DFT results

With r2SCAN+rVV10, we obtain for MgCl2 on WSTe an areal binding energy of 12.0 meV/Å², an interlayer distance of 3.60 Å and a potential step due to the interface dipole of -0.130 eV.
Calculations on a vertical WTeSe/PtTeSe heterostructure of monolayers with r2SCAN+rVV10 yield an areal binding energy of 16.3 meV/Å², an interlayer distance of 3.44 Å and a potential step due to the interface dipole of -0.128 eV.
With r2SCAN+rVV10, we obtain for a vertical WSe2/PtTeSe heterostructure of monolayers an areal binding energy of 16.2 meV/Å², an interlayer distance of 3.49 Å and a potential step due to the interface dipole of -0.147 eV.
Calculations on a vertical PtS2/WTe2 heterostructure of monolayers with r2SCAN+rVV10 yield an areal binding energy of 16.3 meV/Å², an interlayer distance of 3.60 Å and a potential step due to the interface dipole of 0.209 eV.